Computed values

tetragonal Zr$_{6}$C$_{2}$N (P4$_{2}$/mnm, No. 136) by isotropic Eliashberg theory in r²SCAN => isotropic Eliashberg T$_{c}$ 0.9 K
rhombohedral In$_{4}$Ga$_{3}$P$_{3}$As$_{4}$ (R3m, No. 160), at 6 GPa by HSE06 => calculated E$_{g}$ 1.14 eV